r²SCAN+rVV10 run on C16H18Cu3N2O18P4 (P-1) finished: N 2p orbital occupancy per atom = 3.5, occupied N 2p band center relative to the valence band maximum = -6.96 eV, H 1s orbital occupancy per atom = 0.6, occupied H 1s band center relative to the valence band maximum = -6.36 eV, Cu 3d orbital occupancy per atom = 9.2, occupied Cu 3d band center relative to the valence band maximum = -1.89 eV